Calculated properties

We ran PET-OMat-S (machine-learned potential) on GaIn₂As₂Sb in P3m1 and found that its unit cell volume is 180.1 Å³, its number of atoms in the cell is 6 and its volume per atom is 30.02 Å³.